Computed values

Within GGA-PBEsol, MgZn5 [P-62m, #189] is found to have a unit cell volume (Z = 1) of 91.22 Å³ and a volume per atom of 15.20 Å³.
Sc3HF2Br3I3 [Cm, #8] was studied in HSE06+D3(BJ), where its unit cell volume equals 519.5 Å³ and its number of atoms in the cell equals 24.
Within AM05, TiRh2Al3 [P4/mmm, #123] is found to have a unit cell volume (Z = 1) of 84.21 Å³.
Cu12Ga3Si [P4/mmm, #123] was studied in r²SCAN, where its unit cell volume equals 192.2 Å³ and its number of formula units Z equals 1.
Co [Fm-3m] was studied in PET-OMat-S (machine-learned potential), where its unit cell volume equals 43.47 Å³ and its number of atoms in the cell equals 4.
Within r2SCAN+rVV10, K2Y2TeS6 [C2/m, #12] is found to have a unit cell volume (Z = 2) of 601.5 Å³ and a volume per atom of 27.34 Å³.
Within HSE06, Hf6NO [R-3, #148] is found to have a unit cell volume (hexagonal axes, 24 atoms) of 416.6 Å³.
CuHgSCl [P2/m, #10] was studied in r2SCAN+D4, where its unit cell volume equals 352.0 Å³, its number of formula units Z equals 4 and its volume per atom equals 22.00 Å³.
WMoN2 [P6_3/mmc, #194] was studied in optB88-vdW, where its unit cell volume equals 81.63 Å³, its number of formula units Z equals 2 and its volume per atom equals 10.20 Å³.
TiTaNb4N6 [P3m1, #156] was studied in r²SCAN, where its unit cell volume (12 atoms) equals 130.0 Å³.
Mn4Se2STe [I-42m] was studied in GGA-PBEsol (remark: not the ground state), where its unit cell volume (16 atoms) equals 395.9 Å³.
Within Stillinger-Weber (force field), Hg3ZnSe2TeS [Pm, #6] is found to have a unit cell volume (8 atoms) of 216.9 Å³.